Computed values

HfCs2PAs (space group Immm, No. 71) by PBE → volume of the unit cell (10 atoms) 410.3 Å³
MoTa5N6 (space group Pmm2, No. 25) by rev-vdW-DF2 → unit cell volume 127.6 Å³, number of atoms in the cell 12, volume per atom 10.63 Å³
MnLaO3 (space group R-3c, No. 167) by PBEsol → volume of the conventional unit cell (hexagonal axes, Z = 6) 345.2 Å³
Sc7SbSe5 (space group Cmcm) by r²SCAN+rVV10 → volume of the unit cell (52 atoms) 1095 Å³, volume per atom 21.06 Å³
PbRuO4 (space group Cmmm) by PBE → volume of the unit cell 156.0 Å³, number of atoms in the cell 12
CsCl-type CuY by AM05 → volume of the conventional unit cell (2 atoms) 39.30 Å³
WZrO2N2 (space group P21, No. 4) by r2SCAN → unit cell volume (Z = 2) 131.3 Å³
HgMnCl2 (space group C2/m, No. 12) by r2SCAN → cell volume V 217.2 Å³, number of atoms in the cell 8
Pd5LaCaSb2 (space group P4/mmm, No. 123) by r2SCAN → cell volume 186.2 Å³, number of formula units Z 1, volume per atom 20.69 Å³
AlGeO3 (space group P-31m, No. 162) by PBEsol → unit-cell volume 117.2 Å³, number of formula units Z 2, volume per atom 11.72 Å³
Ni6VGe (space group P4/mmm, No. 123) by r2SCAN → unit-cell volume 87.92 Å³, number of atoms in the cell 8, volume per atom 10.99 Å³
Cd5Ag (space group I4/mcm, No. 140) by r2SCAN → unit-cell volume (Z = 4) 527.9 Å³
In3PtK (space group I4mm, No. 107) by r²SCAN+rVV10 → cell volume V 265.8 Å³, number of atoms in the cell 10
Mn6Li5N6 (space group C222, No. 21) by r2SCAN → unit cell volume 369.2 Å³, number of formula units Z 2, volume per atom 10.86 Å³
Al6NP4As (space group P3m1, No. 156) by PBEsol → unit cell volume (Z = 1) 229.7 Å³
BaIr2P2 (space group I4/mmm) by PBE → unit cell volume 201.9 Å³, number of formula units Z 2
Ca5B3O9F (space group Cm, No. 8) by r2SCAN → conventional cell volume (Z = 2) 452.2 Å³, volume per atom 12.56 Å³
PtSnV2Se8 (space group P3m1) by rev-vdW-DF2 → unit cell volume (12 atoms) 265.0 Å³
TaPt2Se4STe (space group Cm) by rev-vdW-DF2 → unit-cell volume (18 atoms) 396.5 Å³
Fe2Co2Al (space group R-3m) by LDA → volume of the conventional unit cell (hexagonal axes, Z = 3) 161.2 Å³, volume per atom 10.74 Å³
HgBa2CuO4 (space group P4/mmm) by r2SCAN → unit cell volume 145.5 Å³, number of atoms in the cell 8
SnNaP (space group P63mc, No. 186) by r2SCAN → unit-cell volume (Z = 2) 153.0 Å³, volume per atom 25.50 Å³
yavapaiite-type BaSnP2O8 by LDA → cell volume V (Z = 2) 325.4 Å³
MoVSSe3 (space group P3m1, No. 156) by rVV10 → unit cell volume 122.6 Å³, number of formula units Z 1, volume per atom 20.43 Å³
GaHf3N (space group Pm-3m, No. 221) by r2SCAN → volume of the unit cell (5 atoms) 83.85 Å³, volume per atom 16.77 Å³
Cu3O4 (space group P21/c, No. 14) by HSE06 → unit cell volume 144.5 Å³, number of atoms in the cell 14
MgNaF3 (space group Pnma, No. 62) by r2SCAN → unit-cell volume (20 atoms) 222.3 Å³, volume per atom 11.11 Å³
Zn2Zr3Hf5Mg2 (space group Imm2, No. 44) by vdW-DF2 → unit cell volume 537.3 Å³, number of formula units Z 2
V2CoN3 (space group R-3m, No. 166) by PBEsol → unit cell volume (hexagonal axes, 18 atoms) 146.2 Å³
PtSi (space group Pmmn, No. 59) by MACE-MPA-0 (machine-learned potential) (remark: doubtful: it relaxed to a cell whose proportions differ from the given one's by over 8%) → volume of the unit cell 61.07 Å³, number of formula units Z 2, volume per atom 15.27 Å³
Bi2Sb2Te3Se3 (space group R3m, No. 160) by r²SCAN+rVV10 → cell volume V (hexagonal axes) 930.0 Å³, number of formula units Z 3
PtS2Cl2 (space group C2/m, No. 12) by rVV10 → conventional cell volume 212.6 Å³, number of formula units Z 2